Computed values

crystal; symmetry; system; theory; remark; result; experiment
C₁₀H₈F₃NO₃S; P2₁, no. 4; -; r²SCAN+rVV10; -; "electrons per atom (filled shells, C 2p) 2.6; band centre from the valence band top (filled shells, C 2p) -4.67 eV; electrons per atom (filled shells, H 1s) 0.7; band centre from the valence band top (filled shells, H 1s) -5.09 eV; electrons per atom (filled shells, O 2p) 4.6; band centre from the valence band top (filled shells, O 2p) -3.54 eV"; -
Ni₅LaP₃; Cmcm, no. 63; -; r2SCAN; -; resistivity times mean free path along worst axis 24.3 ×10⁻¹⁶ Ω m²; -
UTeS; Pnma, no. 62; -; HSE06; -; calculated band gap 0.43 eV; -
GaZn₂SbO₆; R3, no. 146; at 600 K; r2SCAN; -; "lattice thermal conductivity within one 100 nm grain (a) 2.8 W/(m K); lattice thermal conductivity within one 100 nm grain (b) 2.8 W/(m K); lattice thermal conductivity within one 100 nm grain (c) 2.7 W/(m K)"; -
Ba7Al4Sb9; Pmmn; 121Sb Mössbauer spectrum; r²SCAN+rVV10; -; mean isomer shift against InSb 0.70 mm/s; -
amorphous HfAl2O5; -; S on O's site, mean over sites; HSE06; "this method missed its lab check; a learned potential made the glass"; "vertical level above valence band (charge +2 to +1) 5.24 eV; vertical level below conduction band (charge +2 to +1) 0.52 eV; vertical level above valence band (charge +1 to 0) 3.12 eV; vertical level below conduction band (charge +1 to 0) 2.61 eV; vertical level above valence band (charge 0 to +1) 0.22 eV; vertical level below conduction band (charge 0 to +1) 5.55 eV"; -
Ba2CuO3; Immm; -; r2SCAN; -; "bulk over shear modulus 2.23; longitudinal sound speed 4.82 km/s; transverse sound speed 2.55 km/s; mean sound speed 2.85 km/s; Debye temperature 330 K; minimum lattice thermal conductivity 0.83 W/(m K)"; -
Ba2BiNbO6; R-3; gap: HSE06, wavelength: 193, period: 100, width: 30, height: 150; an index that was given by hand; with an index that was given by hand; "wire grid's extinction ratio at 193 nm 28.4 dB; wire grid's transmittance at 193 nm 31 %; film's refractive index n at 193 nm 2.81; film's extinction coefficient k at 193 nm 2.49"; -
(001) Au₄Sr₃Sb₂ surface; C2/m, no. 12; Au termination above Sr and Sb; r²SCAN+rVV10; -; work function 3.73 eV; -
MnCeRbTe₃; Cmcm, no. 63; -; r²SCAN+rVV10 shifted to the HSE06 gap; -; "refractive index at long wavelengths 2.32; electronic permittivity 5.37; refractive index at 589 nm 2.46; birefringence at long wavelengths 0.156; birefringence at 589 nm 0.212; onset of direct absorption at 1 per μm 2.48 eV"; -
(101) Cd₅Li₂O₅ surface; C2/m, no. 12; -; r2SCAN; -; surface energy 0.73 J/m²; -
PtY₂LiO₆; P2₁/c, no. 14; -; r2SCAN; -; "calculated least direct gap 0.11 eV; calculated band gap with spin-orbit coupling 0.07 eV"; -
InCl; Cmcm; -; optB86b-vdW; -; "density 4.33 g/cm³; energy above competing phases -17 meV/atom"; density 4.18 g/cm³ (red, 298 K)
FeMnY₂Si₂; P4̄m2, no. 115; -; r2SCAN; -; "electrons per atom (filled shells, Y 4d) 2.2; band centre from the Fermi level (filled shells, Y 4d) -2.10 eV; electrons per atom (filled shells, Mn 3d) 5.7; band centre from the Fermi level (filled shells, Mn 3d) -2.87 eV; electrons per atom (filled shells, Fe 3d) 6.7; band centre from the Fermi level (filled shells, Fe 3d) -2.60 eV"; -
Zn₆Sr₅As₈; C2/m, no. 12; -; HSE06; -; calculated band gap 0.57 eV; -
GaAu₂Y₃; P4/mmm, no. 123; -; MACE-MPA-0 (machine-learned potential); -; "elastic constant C44 34.80 GPa; Poisson's ratio (Hill average) 0.320; longitudinal speed of sound in a polycrystal 3.763 km/s; transverse speed of sound in a polycrystal 1.937 km/s; elastic Debye temperature 225.8 K"; -